Calculated properties

Calculations on CaMg₃Ge₈O₂₀ (Pm) with SG4 yield a conduction-band effective mass of 0.31 m_e.
Calculations on EuLuCuTe₃ (Cmcm) with r2SCAN+rVV10 yield a conduction-band effective mass of 0.60 m_e.
Calculations on C₈H₉N₃O₃ (P2₁) with r2SCAN+rVV10 yield a conduction-band effective mass of 11.00 m_e.
Calculations on cubic Ba₂BiTaO₆ (Fm-3m) with revTPSS yield a conduction-band effective mass of 0.69 m_e.